Boltzmann transport with scattering in proportion to the density of states (r2SCAN's bands fitted to HSE06's, with spin-orbit coupling) run on PbTe [P6_3/mmc], temperature: 600, bands: hse06 finished: Seebeck coefficient α (no doping, 600 K, 1/τ ∝ DOS) = -2 μV K⁻¹